We ran r2SCAN on cubic TiRhPdZn in No. 216 and found that its permittivity at 633 nm (ε1) is 4.1 and its permittivity at 633 nm (ε2) is 19.
We ran r²SCAN+rVV10 on IrPCl2 in P3m1 and found that its cohesive energy with spin-orbit coupling is 4.12 eV/atom.
We ran r2SCAN on monoclinic La2SbO5F in No. 14 and found that its energy above hull is 0.0 meV/atom, its cohesive energy is 5.96 eV/atom, its density is 6.80 g/cm³ and its formation energy with spin-orbit coupling is -3.120 eV/atom.
When NiIr in R-3m is calculated with r2SCAN, the states at the Fermi level per eV per atom of its element (Ni 3d) is 1.07 and the states at the Fermi level per eV per atom of its element (Ir 5d) is 0.99.
We ran r²SCAN+U on a neutral Zn vacancy in ZnMn2O4 in I41/amd (Zn-rich) and found that its change of net moment is 2 μB.
When tetragonal Sc8InS4 in No. 87 is calculated with r2SCAN, the formation energy is -1.34 eV/atom.
We ran r²SCAN with HSE06 band edges on an iron substitutional on zirconium in orthorhombic PbZrO3 in No. 55 (remark: further charges may be stable) and found that its zero phonon line (hole capture at charge -2) is 2.79 eV, its relaxation energy (hole capture at charge -2) is 0.87 eV, its mean phonon energy (hole capture at charge -2) is 63 meV, its classical barrier to nonradiative capture (hole capture at charge -2) is 1.05 eV, its emission peak if radiative (hole capture at charge -2) is 1.92 eV and its emission width at 300 K (hole capture at charge -2) is 0.60 eV.
We ran r²SCAN+rVV10 on Fd-3m YPt2(100) on I4/mmm NbGa3(001) and found that its work of separation is 3.34 J/m², its shortest distance across is 2.57 Å and its contact potential is -0.213 eV.
When Ti2GaN(0001) covered by Ag(111) is calculated with r²SCAN+rVV10, the work of separation is 3.67 J/m², the shortest distance across is 2.86 Å and the contact potential is -0.497 eV.
We ran r²SCAN+U+rVV10 on NiCo2O6 in Cmce and found that its energy above hull is 188 meV/atom and its density is 5.06 g/cm³.
When HfMoSe3Te in P3m1 is calculated with TM, the density of states within about 0.2 eV of the Fermi level is 0.317 states/eV per atom.
We ran r²SCAN+DMFT at 600 K with a fixed double counting, paramagnetic on tetragonal Fe5Sn7 in No. 107 and found that its paramagnet's gap by DMFT is 0.0 eV, its largest instantaneous local moment along one axis by DMFT is 2.22 μB and its lasting local moment by DMFT is 1.57 μB.
We ran r2SCAN on a single chromium impurity atom in CuAl2-type Fe2B (remark: it replaces Fe) and found that its heat of solution at saturation is 0.67 eV, its change of volume is 0.3 Å³ per solute atom and its solute moment is 0.6 μB.
When cubic DyNi4Cd in No. 216 is calculated with r2SCAN, the shear modulus is 68.8 GPa, the Young's modulus is 179 GPa, the Poisson ratio is 0.30, the density is 10.1 g/cm³, the hydrostatic bulk modulus is 148 GPa and the universal anisotropy index is 0.11.
When monoclinic Cu2CdGeTe3Se in No. 8 is calculated with r²SCAN+rVV10, the shear modulus is 23 GPa and the Young's modulus is 61 GPa.
We ran PBEsol+DMFT at 600 K with a fixed double counting on orthorhombic Ta2Mn2Fe2Si5 in No. 72 (double counting: fixed, kelvin: 600) and found that its magnetic ions' share of the states at the poorer edge of the gap by DMFT, taken as 0 if there is no gap or a wide band sets it is 0.00 %.
We ran HSE06 on orthorhombic Ni3Cr2O8 in No. 20 and found that its electronic permittivity is 5.60, its refractive index is 2.37, its birefringence is 0.070, its reflectance below the gap is 0.165 and its electronic polarisability is 19.7 Å³ per formula unit.
We ran r2SCAN on orthorhombic CaAg4P2 in No. 65 (under 5 GPa) and found that its lowest optical phonon at the zone centre (negative if imaginary) is 78.70 cm⁻¹.
When Be(0001) on La2O3(0001) (A-type sesquioxide structure) is calculated with r²SCAN+rVV10, the spacing is 2.22 Å.
We ran r2SCAN on Hf3C2 in R-3m and found that its permittivity at 633 nm (ε1) is 7.8 and its permittivity at 633 nm (ε2) is 14.
We ran r2SCAN on the tetragonal TcCuAl2 (101) surface in No. 123 and found that its surface energy is 2.14 J/m2.
We ran HSE06 on monoclinic GaSi3C3N in No. 6 and found that its calculated least direct gap is 4.22 eV.
We ran r²SCAN+rVV10 on orthorhombic Ca4SbNTe in No. 63 and found that its vibrational free energy (50 K) is 34 meV/atom, its vibrational free energy (100 K) is 30 meV/atom, its vibrational free energy (200 K) is 12 meV/atom, its vibrational free energy (298 K) is -17 meV/atom, its vibrational free energy (600 K) is -149 meV/atom and its vibrational free energy (1000 K) is -382 meV/atom.
We ran r2SCAN on tetragonal Cu2GaBSe4 in No. 82 and found that its nearest neighbours (B–Se) is 2.09 Å, its nearest neighbours (Cu–Se) is 2.38 Å and its nearest neighbours (Ga–Se) is 2.42 Å.